Calculations on hexagonal Cs1 La1 O2 [No. 194] with DFT-HSE06 yield a theoretical direct gap Eg^dir of 4.33 eV.